Calculated properties

| Formula | Symmetry | Case | Method | Result |
|---|---|---|---|---|
| CrP2Se6 | #146 | under biaxial strain of +3% in the (0001) plane, other dimensions fixed | r2SCAN+rVV10 | average distance from each atom to its closest neighbor 2.243 angstrom; minimum first-shell distance around P 2.181 angstrom; longest P–neighbour distance in the first coordination sphere 2.215 angstrom |
| NbNaS2 | #194 | fixed NaNbSe2 cell | DFT-PBEsol | average distance from each atom to its closest neighbor 2.654 angstrom; ⟨dNN⟩ (S site, 6-fold coordination) 2.768 angstrom |